Calculated properties

Compound; Space group; Case; Functional; Remark; Result; measured
hexagonal Ni3GaTe2; No. 194; -; r2SCAN+rVV10; metallic, and in good metals electrons carry most of the heat; "electronic thermal conductivity at room temperature from the Wiedemann–Franz law (r2SCAN) 33 W m-1 K-1; Pugh's ductility index (B/G) 1.95; longitudinal sound velocity vL 3.54 km s⁻¹; transverse wave speed cT 1.95 km s⁻¹; average sound velocity 2.18 km s⁻¹; Debye temperature 247 K; minimum phonon thermal conductivity 0.60 W m-1 K-1"; -
monoclinic Mg2RuSi2; No. 12; -; r2SCAN with the coupling to phonons; -; electronic heat capacity coefficient calculated with r2SCAN, after any correction for spin-orbit interaction 5.91 mJ/(mol K²); -
CsYTiS4; P21/m; -; r2SCAN+rVV10; -; "formation energy relative to the convex hull 33 meV/atom; cohesive energy per atom 5.07 eV per atom; crystal density 3.37 g/cc"; -
cinnabar-type HgSe; P3221; at 2 GPa; HSE06; -; computed band gap 1.2 eV; HgSe (F-43m) at ambient pressure: band gap = 0.0 eV (zero-gap material)